Computed values

Calculations on orthorhombic germanium monoselenide with hybrid DFT (HSE06) yield a theoretical electronic band gap of 1.38 eV. Experimentally, it has a band gap of 1.16 eV (orthorhombic).
Calculations on BaAg10Zn2 [Fmmm] with DFT (r2SCAN) yield a modulus of rigidity of 19.5 GPa, an E of 54.0 GPa, a Poisson's ratio of 0.38, a crystal density of 8.98 g cm⁻³, a bulk modulus −V(∂P/∂V) of 76.1 GPa and an A^U of 1.8.
Calculations on Ti2Ga3 on H-terminated diamond(110) with DFT (r2SCAN) yield an interfacial energy of 0.76 J/m².
With hybrid DFT (HSE06), we obtain for Li2CeUS4 [P2/m] a theoretical electronic band gap of 0.32 eV.
With HSE06 with spin-orbit coupling, we obtain for TlAu2GaS4 [I-4] an energy gap E_g from HSE06 with spin-orbit interaction of 0.07 eV, a signed inversion gap at the HSE06 level (positive if normal, negative if inverted) of 0.07 eV and a HSE06 topological band gap of 0.00 eV.
Calculations on Cu2MgF6 [Pnnm] (T/K = 300) with DFT (r2SCAN) yield a frequency ω at which the normalized cumulative κ_L of 100 nm grains reaches 50% of 70 cm⁻¹ and a frequency ω at which the normalized cumulative κ_L of 100 nm grains reaches 90% of 205 cm⁻¹.
Calculations on holes in BiInSe2 [R3m] with r2SCAN with spin–orbit coupling (remark: The undoped crystal's own electrons and holes change the coefficient by 10 μV/K or more up to 10¹⁸ per cm³ at 300 K, up to 10¹⁹ at 600 K and up to 10²⁰ at 900 K, and the second set's often at heavier doping and lower temperature too. Those values hang on the gap, and on giving electrons and holes the same relaxation time. r2SCAN usually makes a gap too narrow. HSE06 gives these bands a gap of 0.20 eV) yield a 900 K Seebeck coefficient when doped to 1e+18 carriers per cubic centimeter of 41 μV/K, a 900 K Seebeck coefficient when doped to 1e+19 carriers per cubic centimeter of 116 μV/K, a 900 K Seebeck coefficient when doped to 1e+20 carriers per cubic centimeter of 248 μV/K and a 900 K Seebeck coefficient when doped to 1e+21 carriers per cubic centimeter of 119 μV/K.
With r2SCAN with HSE06 band edges, we obtain for the point defect Al_Be in Be2GeSiAs4 [I-4] (2c site (0, 0.5, 0.25), most favorable growth conditions for this defect) a formation energy ΔE_f with the Fermi level at the center of the bandgap of 0.49 eV.